crystal, symmetry, system, functional, remark, result
PtLaBN, "P4/nmm, No. 129", "zirconium atom occupying a lanthanum lattice site, 1 of 8 replaced", DFT (PBEsol), -, average DOS within approximately ±0.4 eV of the Fermi level 0.311 states/eV per atom
Y3Cu2Pd2Ga4, Cm, +4.5% biaxial strain in the (001) plane, r2SCAN meta-GGA, -, average DOS within approximately ±0.4 eV of the Fermi level 0.544 states/eV per atom; energy difference ΔE with respect to the unstrained lattice 23.46 meV per atom; half-trace of the in-plane stress tensor (compression negative) 4.428 GPa
Rh2LiSi, "Immm, No. 71", -, HSE06 hybrid DFT, -, average DOS within approximately ±0.4 eV of the Fermi level 0.184 states/eV per atom; largest normal-mode wavenumber at the simulation cell's Brillouin-zone center 507.7 cm-1
Ga4Rh2Mn, "P4/mmm, No. 123", -, r2SCAN meta-GGA, -, average DOS within approximately ±0.4 eV of the Fermi level 0.397 states/eV per atom; maximum local spin moment 3.542 μ_B
AuRhHf4, "P4/mmm, No. 123", -, TM, -, average DOS within approximately ±0.4 eV of the Fermi level 0.608 states/eV per atom
AgInAu8La2, "P-4m2, No. 115", "(1,1) superlattice", DFT (PBEsol), -, average DOS within approximately ±0.4 eV of the Fermi level 0.435 states/eV per atom; Voigt–Reuss–Hill shear modulus 21.80 GPa; E_VRH 61.70 GPa; Poisson's ratio (Hill) 0.415; polycrystalline longitudinal elastic wave velocity vl 3.253 km s⁻¹; transverse wave speed cT in a polycrystalline solid 1.238 km s⁻¹
Cu3AsSe4, Pmn21, -, r2SCAN meta-GGA, -, average DOS within approximately ±0.4 eV of the Fermi level 0.300 states/eV per atom
Hf3Ti2C2N3, Imm2, -, DFT (PBEsol), -, average DOS within approximately ±0.4 eV of the Fermi level 0.299 states/eV per atom
NpOSe, "P4/nmm, No. 129", "neutral vacancy on the selenium sublattice, supercell of 24 atoms", DFT (PBEsol), doubtful, average DOS within approximately ±0.4 eV of the Fermi level 1.776 states/eV per atom; spin polarization P close to the Fermi level 99.75 %
YZn2, Imma, -, OFR2, -, average DOS within approximately ±0.4 eV of the Fermi level 0.631 states/eV per atom
Sn2FeNb6, "P31m, No. 157", -, BLYP, -, average DOS within approximately ±0.4 eV of the Fermi level 0.827 states/eV per atom
ordered Hf0.8Zr0.2Se1.6Te0.4, "P3m1, No. 156", -, v2-sregTM, -, average DOS within approximately ±0.4 eV of the Fermi level 0.198 states/eV per atom
HfZrCS, P-6m2, "F substituting for C, 1 in 8", DFT (PBEsol), -, average DOS within approximately ±0.4 eV of the Fermi level 0.306 states/eV per atom
CuNi3, "R-3m, No. 166", -, DFT-LDA, -, average DOS within approximately ±0.4 eV of the Fermi level 1.391 states/eV per atom; spin polarization P close to the Fermi level -46.79 %; maximum local spin moment 0.605 μ_B
Nb5Si2P, Fmmm, "neutral P-on-Si antisite, 32-atom cell", DFT (PBEsol), -, average DOS within approximately ±0.4 eV of the Fermi level 0.536 states/eV per atom
BiIn, "P4/nmm, No. 129", -, HSEsol, -, average DOS within approximately ±0.4 eV of the Fermi level 0.256 states/eV per atom
SnPdNi2, "I4/mmm, No. 139", same cell size and shape as Ni2AuSn, r2SCAN meta-GGA, -, average DOS within approximately ±0.4 eV of the Fermi level 0.773 states/eV per atom
Al3Ir2, "P-3m1, No. 164", "neutral aluminum self-interstitial, supercell of 45 atoms", optB88-vdW, -, average DOS within approximately ±0.4 eV of the Fermi level 0.462 states/eV per atom
Cr7SrO12, "Im-3, No. 204", -, AM05, -, average DOS within approximately ±0.4 eV of the Fermi level 0.477 states/eV per atom; spin polarization P close to the Fermi level 99.80 %; maximum local spin moment 2.465 μ_B
HfPt2, Fmmm, -, LAK, -, average DOS within approximately ±0.4 eV of the Fermi level 0.508 states/eV per atom
GaMnGe, "P4/nmm, No. 129", "lead atom occupying a germanium lattice site, 12.5% Pb doping", DFT (PBEsol), -, average DOS within approximately ±0.4 eV of the Fermi level 0.574 states/eV per atom; spin polarization P close to the Fermi level -36.73 %; total magnetization of the cell 13.32 μ_B; maximum local spin moment 1.898 μ_B
InGdMg, "P-62m, No. 189", "neutral vacancy on the indium sublattice (next to 3 Gd and 6 Mg), supercell of 27 atoms", DFT (PBEsol), "doubtful: the average over energy may be far from the value at the Fermi level itself, and can even change the other way", average DOS within approximately ±0.4 eV of the Fermi level 1.429 states/eV per atom; spin polarization P close to the Fermi level -63.27 %
Pd2As, "Cmc21, No. 36", (001) plane strained biaxially by -2.4%, DFT (PBEsol), -, average DOS within approximately ±0.4 eV of the Fermi level 0.360 states/eV per atom; energy difference ΔE with respect to the unstrained lattice 9.683 meV per atom; half-trace of the in-plane stress tensor (compression negative) -4.346 GPa
Sn2Pd3S2, "I213, No. 199", "nitrogen atom occupying a sulfur lattice site, 1 of 8 replaced", DFT (PBEsol), -, average DOS within approximately ±0.4 eV of the Fermi level 0.357 states/eV per atom